First-principles data

Task: estimate the r²SCAN result for CuZnGa3 (P-1).
Answer: volume 17.5 Å³/atom

Q: What does HSE06+D3(BJ) give for Bi at the Pt position (Bi_Pt) (site 4 of 4) in VPt₄S₃Se₇ (Cm, no. 8) (with 12.5% bismuth) (remark: doubtful: the cells may differ in a second way, such as a distortion that only some of them made, so their differences needn't come from the stated change)?
A: The net spin moment of the cell is 2.955 μB and the largest spin moment on one atom is 1.791 μB.

Q: What does r²SCAN give for a (011̄) slab of potassium plumbite (K₂PbO₂) (P1̄, no. 2) (outermost layer 2 K, subsurface K₂PbO₃, from the bulk band edges)?
A: The surface ionization energy is 3.57 eV.

Q: What does HSE06 give for Zr3O3N2 (Cmcm)?
A: The theoretical band gap is 4.10 eV.

Q: What does r²SCAN give for TiTaCrRu (P4mm)?
A: The states at the Fermi level is 0.47 per eV per atom.

Task: estimate the r²SCAN result for Cr5Te2Se6 (C2/m).
Answer: magnetisation 0.59 T and spin polarisation at Fermi level 73 %

Q: What does WC give for a (001) slab of MnP-type rhodium germanide (12.9 Å thick film)?
A: The density of states within about 0.2 eV of the Fermi level is 0.473 states/eV per atom.

Task: estimate the r²SCAN result for LuFe₄P₂ (P4₂/mnm, no. 136) (spin-restricted).
Answer: theoretical band gap 0.00 eV

Task: estimate the HSE06 + spin-orbit coupling result for the AlₓGa₁₋ₓAs (x = 0.5625)/GaP₁₋ₓSbₓ (x = 0.4375) interface, strained to GaAs (001).
Answer: electron barrier from the first layer into the second 0.0320 eV, hole barrier from the first layer into the second -0.645 eV, theoretical first layer's gap 1.96 eV and theoretical second layer's gap 1.34 eV

Q: What does r²SCAN give for YAlTiO₅ (Pbam, no. 55)?
A: The mean Bader charge (Y) is 2.28 e, the mean Bader charge (Al) is 2.59 e, the mean Bader charge (Ti) is 2.30 e and the mean Bader charge (O) is -1.43 e.

Q: What does HSE06 give for the (10-10) surface of MgSc3In2 (P-3m1) (8.6 Å film) (remark: doubtful: it includes the strain energy of another functional's geometry)?
A: The surface energy is 1.25 J/m2.

Task: estimate the r²SCAN result for Ag2CdVTe4 (I-42m) (-1% uniaxial strain along [001]).
Answer: volume 31.8 Å³/atom